First-principles data

GaNbCN (space group #187) by rVV10 (remark: doubtful: it includes the strain energy of another functional's geometry) → formation energy from the elements 0.0 eV/atom
RbCuTe$_{2}$Se$_{2}$ (space group #19) by r²SCAN → formation energy from the elements -0.5 eV/atom
Ca2Mg3Cu (space group R-3m) by HSE06 (remark: doubtful: it includes the strain energy of another functional's geometry) → formation energy from the elements -0.1 eV/atom
YSc$_{2}$Hf$_{3}$N$_{6}$ (space group #12) by r2SCAN+D3(BJ)+SOC (remark: doubtful: it includes the strain energy of another functional's geometry) → formation energy from the elements -2.1 eV/atom
PuOCl$_{4}$ (space group #87) by r2SCAN+rVV10 → formation energy from the elements -1.7 eV/atom
Mg$_{4}$ZnSn$_{3}$ (space group #123) by r2SCAN+D3(BJ)-ATM → formation energy from the elements -0.1 eV/atom
V$_{0.5}$Ga$_{1.5}$O$_{3}$ (space group #167), chemically disordered alloy by r2SCAN+U → formation energy from the elements -2.2 eV/atom
PrPd2Ga3 (space group P6/mmm) by PBEsol → formation energy from the elements -0.8 eV/atom
HfTiIr (space group #74) by PBEsol → formation energy from the elements -0.8 eV/atom
CsCu$_{3}$O$_{2}$ (space group #164) by r²SCAN → formation energy from the elements -0.8 eV/atom
ScHfRuIn (space group #99) by BEEF-vdW → formation energy from the elements -0.5 eV/atom
ordered CdSn0.5Si0.5Sb2 (space group I-4) by HSE06 → formation energy from the elements 0.0 eV/atom